Li<sub>6</sub>Mn<sub>5</sub>SbO<sub>12</sub> in C2, No. 5, antimony-121 Mössbauer spectra by r2SCAN meta-GGA -> chemical isomer shift of antimony with respect to InSb 7.66 mm/s, e²qQ for Sb -4.19 mm/s, V<sub>zz</sub>(Sb) 9.55 ×10²¹ V/m², Sb-site field-gradient asymmetry parameter 0.17
WTiC<sub>2</sub> in Amm2, No. 38 by MS-PBEl -> electronic density of states near the Fermi level (within about 0.2 eV) 0.435 states/eV per atom
Mg<sub>2</sub>InBi<sub>2</sub> in P4/mbm, No. 127 by r²SCAN+rVV10 -> bismuth 6p band centre (filled states only, Fermi level at zero) -2.78 eV
Zr<sub>6</sub>Mn<sub>7</sub> in C2/m, No. 12 by r2SCAN meta-GGA -> mean net atomic charge of Zr from Bader analysis 0.76 e, mean net atomic charge of Mn from Bader analysis -0.65 e
ZnAl<sub>10</sub>O<sub>16</sub> in R3m, No. 160, H in an interstitial position (H<sub>i</sub>), under the most favorable growth conditions for the defect by r²SCAN with HSE06 band edges (remark: further charges may be stable) -> E<sub>form</sub> at the VBM (q = +1) -2.57 eV, E<sub>form</sub> at the VBM (q = -1) 7.37 eV
ErCu3O2(SeO3)2Cl in Pmmn by r²SCAN+U -> mean net atomic charge of Er from Bader analysis 2.32 e, mean net atomic charge of Cu from Bader analysis 1.22 e, mean net atomic charge of Se from Bader analysis 2.09 e, mean net atomic charge of Cl from Bader analysis -0.76 e, mean net atomic charge of O from Bader analysis -1.17 e
Fe<sub>2</sub>AlSi in P4/mmm, No. 123, Mn replacing Fe (MnFe), site fraction 1/16 by SOGGA (remark: doubtful: it includes the strain energy of another functional's geometry) -> energy of substitution 0.4 eV
Pd<sub>2</sub>AuAl in P4/mmm, No. 123 by r2SCAN meta-GGA -> bulk modulus B 177 GPa